[PET-OMat-S (machine-learned potential)] PbAg₂SeTe₂ in #36: conventional cell volume = 807.0 Å³, number of atoms in the cell = 24
[GGA-PBE] MoNi₆Si₆ in #191: conventional cell volume (Z = 1) = 155.0 Å³, volume per atom = 11.92 Å³
[r²SCAN+rVV10] La4BiO4I in C2/m: conventional cell volume = 455.6 Å³, number of atoms in the cell = 20, volume per atom = 22.78 Å³
[GGA-PBE] potassium pentaselenide in #19: conventional cell volume (Z = 4) = 923.5 Å³
[rigid-ion Morse (force field)] ordered Zr₀.₅Ti₀.₅O₂ in #65: conventional cell volume = 139.4 Å³, number of atoms in the cell = 12
[HSEsol] anticotunnite sodium sulfide: conventional cell volume (Z = 4) = 249.1 Å³
[rVV10] Mo₃WSe₈ in #187: conventional cell volume = 256.2 Å³, number of formula units Z = 1
[LDA] Y₂AsTe in #166: conventional cell volume (hexagonal axes, 12 atoms) = 303.4 Å³
[Hartree-Fock] NiUBa₂O₆ in #225: conventional cell volume = 608.7 Å³, number of formula units Z = 4
[r²SCAN+rVV10] In4SnS8 in R3m: conventional cell volume (hexagonal axes) = 913.8 Å³, number of formula units Z = 3, volume per atom = 23.43 Å³
[GGA-PBEsol] magnesium ditelluride in #166: conventional cell volume (hexagonal axes, 9 atoms) = 290.7 Å³, volume per atom = 32.30 Å³
[GGA-PBEsol] AlIn₄Sb₅ in #119: conventional cell volume = 669.7 Å³, number of formula units Z = 2, volume per atom = 33.48 Å³
[r²SCAN+rVV10] Nb₄OTe₉I₄ in #15: conventional cell volume (72 atoms) = 2349 Å³
[r²SCAN] AgTi₂As₃O₁₂ in #167: conventional cell volume (hexagonal axes, 108 atoms) = 1541 Å³
[r²SCAN] Ag2PbBr4 in P4/mmm: conventional cell volume = 207.6 Å³, number of atoms in the cell = 7
[LAK] C15 LaRh2 in Fd-3m: conventional cell volume = 476.2 Å³, number of formula units Z = 8
[MS-PBEl] Al₂RhW in #65: conventional cell volume (8 atoms) = 114.8 Å³
[r²SCAN+rVV10] HfIn₃Y₃Se₈ in #166: conventional cell volume (hexagonal axes) = 1295 Å³, number of atoms in the cell = 45
[r²SCAN] Co₂AsO₄F in #141: conventional cell volume = 390.4 Å³, number of atoms in the cell = 32
[HSE03] Pt₉Pd₂Mn in #123 (remark: doubtful): conventional cell volume = 181.7 Å³, number of atoms in the cell = 12
[PBE0] calcium zinc oxysulfide in #186: conventional cell volume (Z = 2) = 139.5 Å³, volume per atom = 17.44 Å³
[r²SCAN+rVV10] SnLa₂CaN in #123: conventional cell volume (5 atoms) = 126.9 Å³, volume per atom = 25.37 Å³
[GGA-PBE] BaNiS2 in P4/nmm: conventional cell volume (Z = 2) = 175.7 Å³, volume per atom = 21.96 Å³
[r²SCAN] MoAl₂SrBa₂O₉ in #164: conventional cell volume = 180.3 Å³, number of atoms in the cell = 15